{"formula": "Ag2Ga2SeS3", "sg": "#5", "case": "hole carriers", "xc": "r2SCAN+SOC", "S at carrier concentration 1e+18 cm⁻³ and T = 300 K [μV K⁻¹]": 528, "S at carrier concentration 1e+19 cm⁻³ and T = 300 K [μV K⁻¹]": 337, "S at carrier concentration 1e+20 cm⁻³ and T = 300 K [μV K⁻¹]": 184, "S at carrier concentration 1e+21 cm⁻³ and T = 300 K [μV K⁻¹]": 92}